Simulation summary

crystal & space group & case & functional & remark & formation energy in the -1 charge state with the Fermi level at the valence band maximum [eV] \\
\hline
AgCu2TaSe4 & P-42m & Ag vacancy, in the growth that favours it most & r2SCAN+rVV10 with HSE06 band edges & further charges may be stable & 1.30 \\